In2Ga3N5 in Imm2 by HSE06 hybrid DFT => volume of the unit cell (20 atoms) 257.7 Å³
Zn₂Si₂As₃P in C2 by HSE06+D3 => volume of the unit cell (16 atoms) 322.7 Å³, volume per atom 20.17 Å³
K₃Pt₅Ge in Imma by r2SCAN meta-GGA => volume of the unit cell (36 atoms) 699.1 Å³, volume per atom 19.42 Å³
ZrMn₆Si₆ in P6/mmm by DFT (PBE) => volume of the unit cell (Z = 1) 168.3 Å³, volume per atom 12.95 Å³
KLi₂As in R3̄m by r2SCAN meta-GGA => volume of the unit cell (hexagonal axes, Z = 3) 283.9 Å³
BaAgIn₆ in P4/mmm by vdW-DF3-opt2 => volume of the unit cell (Z = 1) 222.7 Å³, volume per atom 27.83 Å³
TiNbRh₂Pt₂Zn₂ in C222 by SevenNet-l3i5 (machine-learned potential) => volume of the unit cell 241.5 Å³, number of atoms in the cell 16
VNi₂Ga in P2₁/m by r2SCAN meta-GGA => volume of the unit cell (Z = 2) 95.04 Å³, volume per atom 11.88 Å³
B2 NiMn in Pm3̄m by PET-OMat-S (machine-learned potential) => volume of the unit cell (2 atoms) 24.71 Å³
FePd₃Al₄ in R3 by r2SCAN meta-GGA => volume of the unit cell (hexagonal axes) 338.9 Å³, number of atoms in the cell 24, volume per atom 14.12 Å³
AuAlSe₂ in I4̄2d by PBEsol+D4 => volume of the unit cell (16 atoms) 374.0 Å³
BaYCuO₃ in Pnma by r2SCAN meta-GGA => volume of the unit cell (24 atoms) 400.8 Å³
Zn3CoO4 in Pmn21 by r²SCAN+U => volume of the unit cell 189.9 Å³, number of atoms in the cell 16, volume per atom 11.87 Å³
CrNi₁₂In₃ in P4/mmm by r2SCAN meta-GGA => volume of the unit cell (Z = 1) 195.0 Å³, volume per atom 12.19 Å³
In5Ga2NSb6 in R3m by PET-OMat-S (machine-learned potential) => volume of the unit cell (hexagonal axes) 1333 Å³, number of atoms in the cell 42, volume per atom 31.74 Å³
Pd₂P₄S₁₁O in P2 by MACE-MPA-0 (machine-learned potential) => volume of the unit cell (18 atoms) 397.5 Å³, volume per atom 22.08 Å³
Be₃CrO₅H in P3̄m1 by r²SCAN+rVV10 => volume of the unit cell (Z = 2) 147.2 Å³
CdHg₃SSe₂Te in Cm by HSE06 hybrid DFT => volume of the unit cell (16 atoms) 476.2 Å³
WMo₂S₃Se₃ in Cm by PBE+D3(BJ) => volume of the unit cell (Z = 2) 333.4 Å³
Sn₆Br₅Cl₇ in Amm2 by r²SCAN+rVV10 => volume of the unit cell (Z = 2) 1192 Å³, volume per atom 33.10 Å³
Ca₂CrVO₆ in C2/m by MACE-MPA-0+D3(BJ) (machine-learned potential) => volume of the unit cell 220.2 Å³, number of atoms in the cell 20
Ga2InP2As in Imm2 by DFT (PBEsol) => volume of the unit cell (Z = 2) 270.5 Å³
La2Fe2Si2C in C2/m by r2SCAN meta-GGA => volume of the unit cell (Z = 2) 256.8 Å³, volume per atom 18.34 Å³
Ba₂Y₂LiCuSe₆ in Pm by DFT (PBEsol) => volume of the unit cell (12 atoms) 316.2 Å³